DFT results

We ran r2SCAN on a (101)-oriented surface of Ca3Ag2Zn in P4/mmm (10.3 Å film) and found that its work function φ is 3.1 eV.

When a (520)-oriented surface of BaAuSi in P213 is calculated with r2SCAN, the work function φ is 3.0 eV.

When a (111)-oriented surface of InCr2Se4 in Fd-3m (top layer In, then 3 Se) is calculated with r2SCAN, the work function φ is 5.0 eV.

We ran r2SCAN on a (001)-oriented surface of Sr2Pt3ZnGe4 in P-4m2 (top layer a half-occupied layer of Sr, then Ge) and found that its work function φ is 2.1 eV.

We ran r2SCAN on the (10-10) surface of Mg2Rh in P-62m (12.9 Å film) and found that its work function φ is 3.7 eV.

When a (10-12)-oriented surface of Ti4SiN3 in P63/mmc is calculated with r2SCAN, the work function φ is 3.4 eV.

We ran r2SCAN on a (10-10)-oriented surface of Mg2Ga in P-62c and found that its work function φ is 3.9 eV.

We ran r²SCAN+rVV10 on a (001)-oriented surface of SrNiSn2 in Cmcm (no spin) and found that its work function φ is 3.9 eV.

When the (211) surface of Mg3Hg in Pm-3m is calculated with r2SCAN, the work function φ is 3.8 eV.

We ran r2SCAN on a (10-11)-oriented surface of Mg3Ir in P63cm (top layer a half-occupied layer of Ir, then 2 Mg) and found that its work function φ is 3.6 eV.

We ran r2SCAN on a (001)-oriented surface of CuAg in P4/nmm and found that its work function φ is 4.2 eV.

We ran r2SCAN on a (111)-oriented surface of trimanganese silicide in Pm-3n and found that its work function φ is 4.1 eV.